Computed values

Formula, Symmetry, Theory, Result
Hf₂RhPt₉, P4/mmm, DFT-r2SCAN, cell volume V (Z = 1) 189.1 Å³
Ag₂Cl, P-3m1, r2SCAN+rVV10, cell volume V 56.79 Å³; number of atoms in the cell 3
Li₂CoGeO₄, Pmn2₁, DFT-r2SCAN, cell volume V 171.5 Å³; number of atoms in the cell 16
LiTaPt2, I4/mmm, DFT-r2SCAN, cell volume V 118.2 Å³; number of formula units Z 2